YPt₂Al₃ (P6/mmm) / MACE-MPA-0 (machine-learned potential) (remark: without LO-TO splitting) / highest phonon wavenumber at q = 0 (without LO–TO splitting): 380 cm⁻¹
BaSn₂Te₄ (I422) / r²SCAN+rVV10 / bare plasma frequency ωpl: 3.13 eV / r.m.s. Fermi speed: 7.38 ×10⁵ m/s / electrical resistivity times electron MFP: 38.4 ×10⁻¹⁶ Ω m² / ħω_p,min: 2.23 eV / ωp,max: 4.41 eV / best-axis ρλ: 20.1 ×10⁻¹⁶ Ω m²
V₄Si₂C (1 2 0) surface (Pbam) / r²SCAN / specific surface energy: 2.79 J m-2
Pd₃Ge₂O₅ (P2/c) / r²SCAN (remark: the magnetic order is undecided) / largest local moment: 0.41 μ_B / saturation magnetization: 0.08 T / absolute value of the spin polarization at EF: 47 % / E(lowest non-FM order) − E(FM): 0.0 meV per magnetic atom
K₂YbI₄ (I4/mmm) / r²SCAN + spin-orbit coupling / valence-band spin splitting: 0.00 meV / valence-band spin-splitting coefficient α: 0.00 eV Å / spin splitting of the conduction band: 0.00 meV / CB spin-splitting coefficient α: 0.00 eV Å
Ir₈SeO₁₅ (R3) / WC / density of states within about 0.4 eV of the Fermi energy: 0.570 states/eV per atom
HfTa₅ (Cmmm) / r²SCAN / wavelength at the reflectance minimum: 500 nm / reflectance R(λ_dip): 35 %
Zr₃WN₆ (Cmc2₁) / r²SCAN / maximum squared thickness-shear coupling factor: 0.6 % / maximum e31,f of a clamped film: 0.61 C/m² / energy harvesting figure of merit in the optimum orientation: 1.5 GPa